Ag2CdO4 (I41/a), O_i center, atomic chemical potentials pinned by the products of host decomposition; r2SCAN with HSE06 band edges; formation energy in the 0 charge state with the Fermi level at the valence band maximum 1.88 eV
Na2Li(NH2)3 (P42/m), Tb on Na's site, site 2a at 0 0 0, in equilibrium with the phases into which the crystal would decompose; r2SCAN with HSE06 band edges (remark: further charges may be stable); formation energy in the +2 charge state with the Fermi level at the valence band maximum -4.97 eV; formation energy in the +1 charge state with the Fermi level at the valence band maximum -1.09 eV; formation energy in the 0 charge state with the Fermi level at the valence band maximum 2.87 eV